Simulation summary

formula; symmetry; case; theory; remark; surface energy [J/m2]; experiment
Al2SiO5(11-2) surface; C2/m; -; r²SCAN; -; 0.8; -
In2Au4MgCa(11-20) surface; R-3m; 4.8 Å film; HSE; doubtful: it includes the strain energy of another functional's geometry; 0.7; -
scheelite-type BaWO4; I41/a; (101) surface; r²SCAN; -; 0.6; -
CdNdFrPo3(011) surface; Cmcm; -; r2SCAN+rVV10; -; 0.4; -
CdI2-type MnI2(0001) surface; -; -; r2SCAN+rVV10; -; 0.1; -
face-centered cubic Pt(001) surface; -; 9.8 Å film; r²SCAN; -; 2.1; Pt (Fm-3m): mean surface energy 2.28 J/m² (polycrystal)
ordered Ta0.5Nb0.5O2(010) surface; Pc; -; r²SCAN; -; 1.2; -
FeGa3; P42/mnm; (111) surface, no spin; r²SCAN; may be polar; 1.4; -
AgThSbO(112) surface; P4/nmm; -; r²SCAN; -; 0.8; -
NiCo3(10-10) surface; P63/mmc; 8.5 Å film; vdW-DF-cx; doubtful: it includes the strain energy of another functional's geometry; 2.8; -
In3AsS2; Immm; (100) surface, 7.9 Å film; PET-MAD-S 1.6 (machine-learned potential); -; 0.4; -
NiAu2Zn3; P4/mmm; (110) surface, 8.5 Å film; r2SCAN+rVV10; -; 1.4; -